Simulation summary

## ZnSc₂O₄ (space group Fd3̄m, #227), native Sc interstitial
DD-RSH-CAM results
remark: further charges may be stable
trap level E_t − E_v (3+/2+): 5.72 eV
trap depth E_c − E_t (3+/2+): 0.69 eV

## Sr3Pd4Zn2 (space group C2/m)
r²SCAN results
remark: metallic, and in good metals electrons carry most of the heat
Pugh's ductility index (B/G): 2.48
longitudinal speed of sound: 3.76 km/s
shear sound velocity: 1.93 km/s
mean sound velocity v_m: 2.16 km/s
Debye temperature θ_D: 226 K
amorphous limit of the lattice thermal conductivity: 0.52 W m⁻¹ K⁻¹

## Ag₂Al₂TeSe₃ (201̄) surface (space group C2, #5), Se termination above Al, from the bulk band edges
HSE06 results
surface EA: 4.0 eV

## GaN channel with an a-Hf₀.₈Al₀.₂O₁.₉ dielectric
r2SCAN with hybrid band edges results
remark: a learned potential made the glass
hole barrier height: 1.017 eV

## SrPuO₂(TeO₃)₂ (space group C2/m, #12)
r2SCAN+rVV10 results
Pu–O nearest-neighbor distance: 1.78 angstrom
Te–O nearest-neighbor distance: 1.84 angstrom
Sr–O nearest-neighbor distance: 2.45 angstrom

## Cu2GaAlSe4 (space group I-4)
r²SCAN results
softest optical mode frequency at q = 0 (negative if unstable): 65.09 1/cm

## La₃TeO₇ (space group Cmcm, #63)
r²SCAN results
remark: has imaginary modes; may be too low, without LO-TO splitting
maximum phonon frequency: 599 1/cm

## Ag₂SnSe₂ (space group C2/c, #15)
HSE06 results
calculated lowest direct bandgap: 0.26 eV
calculated band gap including spin-orbit coupling: 0.00 eV